HSE06, on r²SCAN+rVV10's cells predicts that Tl6SnI10 (space group R3) has a rate of change of the HSE06 band gap with pressure of -87.0 meV per GPa and a HSE06 band gap volume deformation potential of 1.64 eV.